Computed values

Ta4NbMoC6 [Cm, No. 8] by r²SCAN -> unit-cell volume 265.5 Å³, number of formula units Z 2, volume per atom 11.06 Å³
Y3InRh4O12 [Pmc21] by r²SCAN -> unit-cell volume (Z = 2) 452.8 Å³, volume per atom 11.32 Å³